Computed values

## GdSc3O6 [Pc, No. 7]
DFT (r2SCAN) results
unit-cell volume (Z = 4): 486.0 Å³

## Zr4GeAlC2 [P-6m2, No. 187]
DFT-PBE results
conventional cell volume: 136.1 Å³
number of formula units Z: 1
volume per atom: 17.02 Å³